We ran HISS on Sc₄As₃S (Cmmm) (-1% biaxial strain in the (001) plane) and found that its volume per atom is 19.4 Å3/atom.

When TaGdNaKO₅ (P4/nmm) is calculated with r2SCAN, the zz component of the Ta electric-field-gradient tensor in its principal axis system is 23.7 ×10²¹ V/m², the EFG asymmetry parameter η at the Ta site is 0.00, the magnitude of the Ta quadrupole coupling constant is 1815 MHz and the position of the highest-frequency peak in the tantalum NQR spectrum is 389 MHz.